{"formula": "anti-Ruddlesden–Popper Ca4As2O", "case": "biaxially strained by +1.5% in the (100) plane", "xc": "DFT (PBEsol)", "hole mass (harmonic mean over directions) [m_e]": 0.303, "energy relative to the unstrained cell [meV/atom]": 4.155, "mean in-plane stress, positive in tension [GPa]": 2.042}
{"formula": "CsCuH2", "sg": "R-3m", "xc": "r2SCAN meta-GGA", "mean Bader basin volume (Cs) [Å³]": 37.3, "mean Bader basin volume (Cu) [Å³]": 16.1, "mean Bader basin volume (H) [Å³]": 9.6}
{"formula": "Rb2MoCl2F4", "sg": "C2/m", "xc": "r2SCAN+U", "volume [Å³ per atom]": 21.8}
{"formula": "4H-BaCrO3", "sg": "P63/mmc", "xc": "HSE06 hybrid DFT", "calculated least direct gap [eV]": 0.42}
{"formula": "CaZr4Rh5", "sg": "P4/mmm", "xc": "r2SCAN meta-GGA", "interband ε2 (0.5 eV)": 77, "interband ε2 (0.75 eV)": 48, "interband ε2 (1 eV)": 29, "interband ε2 (1.25 eV)": 21, "interband ε2 (1.5 eV)": 15, "interband ε2 (2 eV)": 11}
{"formula": "NpH2F4", "sg": "P2/m", "xc": "r2SCAN+rVV10", "volume [Å³ per atom]": 15.1}
{"formula": "Mg2Pd3In", "sg": "P-3m1", "xc": "r2SCAN meta-GGA", "states at the Fermi level per eV per atom of its element (Pd 4d)": 0.22, "states at the Fermi level per eV per atom of its element (In 5s)": 0.082, "states at the Fermi level per eV per atom of its element (In 5p)": 0.62}
{"formula": "CuTi3Sn2(PO4)6", "sg": "P1", "xc": "r2SCAN+U", "shear modulus [GPa]": 26.8, "Young's modulus [GPa]": 68.5, "Poisson ratio": 0.28, "density [g/cm³]": 3.61, "hydrostatic bulk modulus [GPa]": 49.5, "universal anisotropy index": 5.8}